lithium mercury indium sulfide (LiHg2InS4) (I-4) was studied in rSCAN, where its volume of the conventional unit cell equals 388.0 Å³, its number of formula units Z equals 2 and its volume per atom equals 24.25 Å³.
calcium aluminum oxide (Ca3AlO) (Pm-3m) was studied in r2SCAN meta-GGA, where its volume of the conventional unit cell equals 112.1 Å³ and its number of formula units Z equals 1.
Within r2SCAN meta-GGA, neodymium rhodium carbide (NdRh3C) (Pm-3m) is found to have a volume of the conventional unit cell (5 atoms) of 74.30 Å³.
half-Heusler titanium nickel tin was studied in optB86b-vdW, where its volume of the conventional unit cell equals 206.0 Å³ and its number of formula units Z equals 4.